| Formula | Space group | Theory | Result |
|---|---|---|---|
| Ag9Zn | Pmmm | r2SCAN+SOC | volume of the unit cell (Z = 1) 169.4 Å³ |
| calcium sulphite | No. 62 | r2SCAN | volume of the unit cell (Z = 4) 276.8 Å³; volume per atom 13.84 Å³ |
| cubic perovskite BaNbO$_3$ | - | PET-MAD-S 1.6 (machine-learned potential) | cell volume 69.03 Å³; number of atoms in the cell 5 |
| NbCu2 | I4/mmm | PET-OMat-S (machine-learned potential) | unit-cell volume (Z = 2) 84.16 Å³ |
| K4Na2AsBi | P-6m2 | r2SCAN | conventional cell volume 286.4 Å³; number of atoms in the cell 8 |
| A-type lanthanum(III) oxide | - | r2SCAN+D4 | cell volume (5 atoms) 81.50 Å³; volume per atom 16.30 Å³ |
| InAl$_5$SbAs$_5$ | No. 25 | PBEsol | unit cell volume (12 atoms) 296.2 Å³ |
| tin monocarbide | No. 186 | r2SCAN | cell volume V 127.7 Å³; number of formula units Z 4; volume per atom 15.96 Å³ |
| caesium peroxide | No. 71 | PET-MAD-S 1.6 (machine-learned potential) | unit-cell volume 210.0 Å³; number of atoms in the cell 8; volume per atom 26.26 Å³ |
| RhCu4Zn | C2/m | r2SCAN | unit cell volume 146.2 Å³; number of atoms in the cell 12; volume per atom 12.18 Å³ |
| Ag$_2$PdO$_2$ | No. 71 | revPBE | unit cell volume 149.0 Å³; number of atoms in the cell 10 |
| Ca6ZnGa3 | P21/m | r2SCAN | volume of the conventional unit cell (Z = 2) 535.2 Å³ |